DFT results

We ran r²SCAN with HSE06 band edges on the oxygen vacancy in Ga4TiO8 in C2/m (4i site, fractional coordinates 0.17, 0, 0.22, growth regime where this defect forms most readily) (remark: further charges may be stable) and found that its defect formation enthalpy with the Fermi energy at midgap is -0.85 eV.

We ran r²SCAN with HSE06 band edges on a nitrogen atom occupying a phosphorus lattice site in SrP3 in C2/m (Wyckoff site 8j, x = 0.15, y = 0.25, z = 0.99, optimal growth conditions for forming the defect) and found that its defect formation enthalpy with the Fermi energy at midgap is 1.58 eV.

We ran r²SCAN+rVV10 with HSE06 band edges on Cr on Pt's site in PtS2 in R-3m (in the growth that favours it most) (remark: further charges may be stable) and found that its defect formation enthalpy with the Fermi energy at midgap is 0.42 eV.

We ran r²SCAN with HSE06 band edges on an interstitial hydrogen atom in coesite (silicon(IV) oxide) (at the allowed chemical potentials that minimize its formation energy) and found that its defect formation enthalpy with the Fermi energy at midgap is 1.78 eV.

When an oxygen atom occupying a phosphorus lattice site in CuIn2PS2 in I-4m2 (at the allowed chemical potentials that minimize its formation energy) is calculated with r²SCAN with HSE06 band edges (remark: further charges may be stable), the defect formation enthalpy with the Fermi energy at midgap is 1.82 eV.

We ran r²SCAN with HSE06 band edges on a phosphorus atom occupying a silicon lattice site in wollastonite (monocalcium silicate) in P-1 (2i site, fractional coordinates 0.23, 0.11, 0.31, growth regime where this defect forms most readily) and found that its defect formation enthalpy with the Fermi energy at midgap is 0.18 eV.

When an interstitial hydrogen atom in Mg2Ge3O8 in C2/m (at the allowed chemical potentials that minimize its formation energy) is calculated with r²SCAN with HSE06 band edges (remark: further charges may be stable), the defect formation enthalpy with the Fermi energy at midgap is 0.15 eV.

We ran r²SCAN+rVV10 with HSE06 band edges on a fluorine atom occupying a selenium lattice site in YSbSe3 in P2_1/m (at (0.1, 0.25, 0.66), Wyckoff 2e, for the growth condition that minimizes the defect's E_f) and found that its defect formation enthalpy with the Fermi energy at midgap is 1.14 eV.